First-principles data

We ran r²SCAN on monoclinic Y7B (space group C2/m, monoclinic) and found that its volumetric mass density is 4.40 g/cc, its decomposition energy ΔEd (compound minus competing phases) is 13 meV atom⁻¹, its E_coh is 4.48 eV/atom and its density of states at the Fermi level is 0.80 per eV per atom.

When orthorhombic V3CN2 (space group Amm2, orthorhombic) is calculated with r²SCAN, the volumetric mass density is 5.689 g/cc, the average distance from each atom to its closest neighbor is 1.931 angstrom, the length of lattice vector a is 2.688 angstrom, the cell length b is 8.600 angstrom, the lattice parameter c is 4.871 angstrom and the mean first-shell distance ⟨R⟩ for the V site is 2.007 angstrom.

When a-Si0.75Sr0.25O0.43N0.88 is calculated with r²SCAN+rVV10 (remark: a learned potential made the glass), the specific mass is 3.37 g/cc.

When Ti3MoFe8 (space group R3m) is calculated with r²SCAN, the volumetric mass density is 7.20 g/cc, the decomposition energy ΔEd (compound minus competing phases) is 57 meV atom⁻¹, the E_coh is 4.86 eV/atom and the density of states at the Fermi level is 0.61 per eV per atom.

We ran r²SCAN+rVV10 on monoclinic TiP3N6 (space group P21, monoclinic) and found that its volumetric mass density is 3.56 g/cc, its decomposition energy ΔEd (compound minus competing phases) is 19 meV atom⁻¹ and its E_coh is 5.22 eV/atom.

We ran r²SCAN on monoclinic Hg6PbZnSe8 (space group Pm, monoclinic) and found that its volumetric mass density is 7.365 g/cc, its average distance from each atom to its closest neighbor is 2.616 angstrom, its length of lattice vector a is 7.141 angstrom, its cell length b is 8.798 angstrom, its lattice parameter c is 7.565 angstrom and its interaxial angle β in the conventional cell is 90.37 deg.

We ran r²SCAN on orthorhombic Be2CoB (space group Pnma, orthorhombic) and found that its volumetric mass density is 4.80 g/cc, its E_coh is 4.83 eV/atom and its density of states at the Fermi level is 0.36 per eV per atom.

We ran r²SCAN on In2WO6 (space group P42/mnm) and found that its volumetric mass density is 7.62 g/cc and its E_coh is 5.35 eV/atom.

We ran r²SCAN on GeBr2 (space group Fd-3m) and found that its volumetric mass density is 4.18 g/cc, its decomposition energy ΔEd (compound minus competing phases) is 38 meV atom⁻¹ and its E_coh is 2.73 eV/atom.

When rhombohedral ZnLi4N2 (space group R-3m, rhombohedral) is calculated with r²SCAN, the volumetric mass density is 2.81 g/cc, the decomposition energy ΔEd (compound minus competing phases) is -60 meV atom⁻¹ and the E_coh is 2.96 eV/atom.

When monoclinic Bi5O2S5 (space group C2/m, monoclinic) is calculated with r²SCAN, the volumetric mass density is 7.45 g/cc, the decomposition energy ΔEd (compound minus competing phases) is 134 meV atom⁻¹, the E_coh is 3.20 eV/atom and the density of states at the Fermi level is 0.22 per eV per atom.

When orthorhombic AlMoTi2 (space group Pmma, orthorhombic) is calculated with r²SCAN, the volumetric mass density is 5.64 g/cc, the decomposition energy ΔEd (compound minus competing phases) is 16 meV atom⁻¹ and the density of states at the Fermi level is 0.67 per eV per atom.

When orthorhombic Ag2BaGeS4 (space group I222, orthorhombic) is calculated with r²SCAN+rVV10, the volumetric mass density is 4.93 g/cc, the decomposition energy ΔEd (compound minus competing phases) is -33 meV atom⁻¹ and the E_coh is 4.05 eV/atom. When Ag2BaGeS4 (tetragonal, I-42m) is measured, the density is 4.93 g/cm³ (calculated from X-ray cell).

We ran r²SCAN on triclinic W12Sc7FeO48 (space group P1, triclinic) and found that its volumetric mass density is 4.50 g/cc, its decomposition energy ΔEd (compound minus competing phases) is 7 meV atom⁻¹ and its E_coh is 6.60 eV/atom.

We ran r²SCAN+rVV10 on tetragonal RuLaSi (space group P4/nmm, tetragonal) and found that its volumetric mass density is 6.98 g/cc, its E_coh is 6.08 eV/atom and its density of states at the Fermi level is 0.73 per eV per atom.

We ran r²SCAN on orthorhombic Zr3HfN2 (space group Amm2, orthorhombic) and found that its volumetric mass density is 8.34 g/cc, its decomposition energy ΔEd (compound minus competing phases) is 3 meV atom⁻¹, its E_coh is 6.88 eV/atom and its density of states at the Fermi level is 0.42 per eV per atom.

We ran r²SCAN on orthorhombic PdHf (space group Pmma, orthorhombic) and found that its volumetric mass density is 13.14 g/cc, its average distance from each atom to its closest neighbor is 2.807 angstrom, its length of lattice vector a is 4.585 angstrom, its cell length b is 3.123 angstrom, its lattice parameter c is 5.028 angstrom and its mean distance d_avg of the 12 nearest atoms from the Hf site is 2.980 angstrom.

When orthorhombic AlFeGe2 (space group Cmce, orthorhombic) is calculated with r²SCAN, the volumetric mass density is 6.15 g/cc, the decomposition energy ΔEd (compound minus competing phases) is 208 meV atom⁻¹, the E_coh is 3.92 eV/atom and the density of states at the Fermi level is 0.41 per eV per atom.

When tetragonal MoO2 (space group I4/m, tetragonal) is calculated with r²SCAN+U, the volumetric mass density is 5.03 g/cc and the decomposition energy ΔEd (compound minus competing phases) is 256 meV atom⁻¹. Experiment gives MoO2 (monoclinic, P21/c) a density of 6.34 g/cm³.

We ran r²SCAN on monoclinic Pt4Pd3Ni (space group C2/m, monoclinic) and found that its volumetric mass density is 16.4 g/cc.

We ran r²SCAN on monoclinic PdFeSb2Te2 (space group P21, monoclinic) and found that its volumetric mass density is 7.95 g/cc, its decomposition energy ΔEd (compound minus competing phases) is 64 meV atom⁻¹, its E_coh is 3.25 eV/atom and its density of states at the Fermi level is 0.28 per eV per atom.

When amorphous Al2O3/P2O5-doped SiO2 (6.8 mol% Al2O3 and 6.2 mol% P2O5) is calculated with r²SCAN+rVV10 (remark: a learned potential made the glass), the gravimetric density is 2.255 g/cc, the tensile modulus is 68.676 GPa, the average cation coordination number is 4.005, the average distance between bonded atoms is 1.624 angstrom and the formation energy is -2.908 eV/atom.

When ZnBeS2 (space group Pmn21) is calculated with r²SCAN, the volumetric mass density is 3.40 g/cc, the decomposition energy ΔEd (compound minus competing phases) is 39 meV atom⁻¹ and the E_coh is 3.86 eV/atom.

When rhombohedral VCrNi2O6 (space group R3, rhombohedral) is calculated with r²SCAN+U, the volumetric mass density is 5.40 g/cc and the decomposition energy ΔEd (compound minus competing phases) is 54 meV atom⁻¹.

When tetragonal AlPt5Pa (space group P4/mmm, tetragonal) is calculated with r²SCAN, the volumetric mass density is 17.03 g/cc, the decomposition energy ΔEd (compound minus competing phases) is 4 meV atom⁻¹, the E_coh is 6.49 eV/atom and the density of states at the Fermi level is 0.35 per eV per atom.

We ran r²SCAN on monoclinic NiCoP4 (space group C2/m, monoclinic) (without spin polarization) and found that its volumetric mass density is 5.00 g/cc, its E_coh is 4.29 eV/atom and its density of states at the Fermi level is 0.175 per eV per atom.

We ran r²SCAN on ThCoGa (space group C2/m) and found that its volumetric mass density is 10.39 g/cc, its E_coh is 4.97 eV/atom and its density of states at the Fermi level is 0.456 per eV per atom.

We ran r²SCAN on AlAsO4 (space group I-4) and found that its volumetric mass density is 2.82 g/cc, its decomposition energy ΔEd (compound minus competing phases) is 13 meV atom⁻¹ and its E_coh is 5.13 eV/atom. Experimentally, AlAsO4 (P3121) has a density of 3.25 g/cm³.

When rhombohedral Ag3Rb2KSb2 (space group R-3m, rhombohedral) is calculated with r²SCAN, the volumetric mass density is 4.833 g/cc, the average distance from each atom to its closest neighbor is 3.122 angstrom, the length of lattice vector a is 6.352 angstrom, the lattice parameter c is 22.92 angstrom, the average nearest-neighbor distance around K (CN = 14) is 4.116 angstrom and the average nearest-neighbor distance around Rb (CN = 14) is 3.815 angstrom.

When tetragonal GaCo6Ge (space group P4/mmm, tetragonal) is calculated with r²SCAN, the volumetric mass density is 9.08 g/cc, the decomposition energy ΔEd (compound minus competing phases) is 12 meV atom⁻¹, the E_coh is 4.42 eV/atom and the density of states at the Fermi level is 0.39 per eV per atom.

When tetragonal RuReTi2 (space group P4/mmm, tetragonal) is calculated with r²SCAN, the volumetric mass density is 10.81 g/cc, the decomposition energy ΔEd (compound minus competing phases) is 20 meV atom⁻¹, the E_coh is 6.44 eV/atom and the density of states at the Fermi level is 0.74 per eV per atom.

When a-Al2O3-ZrO2-HfO2 (29.2 mol% ZrO2 and 16.9 mol% HfO2, balance Al2O3) is calculated with r²SCAN+rVV10 (remark: a learned potential made the glass), the gravimetric density is 4.557 g/cc, the tensile modulus is 152.765 GPa, the average cation coordination number is 5.158, the average distance between bonded atoms is 1.922 angstrom and the formation energy is -3.370 eV/atom.